{"compound": "La6LuScO2", "space_group": "Fm-3m", "system": "-1% biaxial strain in the (001) plane", "method": "HSE06 hybrid DFT", "computed band gap [eV]": 0.00}
{"compound": "hexagonal strontium(0001)/cubic Sc4C3(110) Schottky contact", "method": "r²SCAN+rVV10 with HSE06 band edges", "remark": "this method failed a lab check: a barrier's change between two metals on one substrate", "electron barrier [eV]": 0.600, "hole barrier [eV]": 0.369}